DFT results

Within PBEsol, VTiN (P4/mmm) is found to have a volume of the unit cell (Z = 1) of 33.61 Å³.
Within r2SCAN, Ba2LaRuO6 (R-3) is found to have a conventional cell volume (hexagonal axes) of 470.7 Å³, a number of formula units Z of 3 and a volume per atom of 15.69 Å³.
Within PET-OMat-S (machine-learned potential), InAg2 (P6_3/mmc) is found to have a conventional cell volume (Z = 2) of 118.9 Å³ and a volume per atom of 19.82 Å³.
Al5AgTi4 (P4/mmm) was studied in PBEsol, where its conventional cell volume (Z = 1) equals 158.0 Å³.
cuprite red copper oxide was studied in PBE+U, where its unit cell volume equals 78.54 Å³ and its number of atoms in the cell equals 6.
Within r2SCAN, Ba2N2Cl (C2/c) is found to have a unit-cell volume of 473.3 Å³ and a number of atoms in the cell of 20.
Within PET-OMAD-S (machine-learned potential), TiHfY2O7 (Cm) is found to have a unit-cell volume of 335.6 Å³ and a number of atoms in the cell of 22.
Within PBE+U, K4MnCu3F12 (Cmmm) is found to have a unit cell volume of 562.0 Å³ and a number of atoms in the cell of 40.
Within r2SCAN+SOC, TiMoRuPt (Pmmm) is found to have a cell volume V of 59.42 Å³ and a number of formula units Z of 1.
Within r2SCAN+D3(BJ), ZrAl4SiO10 (Amm2) is found to have a unit cell volume (32 atoms) of 322.8 Å³.
ScBN2 (Aem2) was studied in rev-vdW-DF2, where its unit-cell volume equals 154.8 Å³, its number of atoms in the cell equals 16 and its volume per atom equals 9.678 Å³.
BiAl3Te2 (I4/mmm) was studied in LAK, where its unit cell volume (Z = 2) equals 315.9 Å³.
Within LDA, luzonite-type InGa3P4 (P-43m) is found to have a cell volume of 166.1 Å³ and a number of formula units Z of 1.
BiI3 (bismuth(III) iodide) (Pnma) was studied in PBE, where its conventional cell volume (16 atoms) equals 887.4 Å³.
Nb6RhAu (Pm-3) was studied in HSE06, where its cell volume equals 137.5 Å³ and its number of atoms in the cell equals 8.
Within PBEsol, ThGa12 (Fm-3m) is found to have a unit cell volume of 1134 Å³ and a number of formula units Z of 4.
Within r2SCAN+U, TlNpO3 (P4/mbm) is found to have a cell volume V of 163.6 Å³, a number of formula units Z of 2 and a volume per atom of 16.36 Å³.
Within r2SCAN+D3, AlZnNOF6 (P3) is found to have a unit cell volume of 130.1 Å³ and a number of formula units Z of 1.
Within PET-OMat-S (machine-learned potential), CuHg2GaTeS3 (Cm) is found to have a unit cell volume of 399.4 Å³, a number of formula units Z of 2 and a volume per atom of 24.96 Å³.
IrCoAs6 (C2/m) was studied in r2SCAN, where its cell volume V equals 586.2 Å³ and its number of atoms in the cell equals 32.
Within PBEsol, Pt7Te (Fm-3m) is found to have a cell volume V of 506.1 Å³ and a number of atoms in the cell of 32.
Within r2SCAN, Mo2Ta (I4/mmm) is found to have a conventional cell volume of 97.92 Å³, a number of atoms in the cell of 6 and a volume per atom of 16.32 Å³.
Within r2SCAN, Zn2BiSbO6 (R3) is found to have a unit-cell volume (hexagonal axes) of 395.4 Å³ and a number of atoms in the cell of 30.
TaHfN (P3m1) was studied in PBEsol, where its volume of the conventional unit cell (Z = 1) equals 42.20 Å³ and its volume per atom equals 14.07 Å³.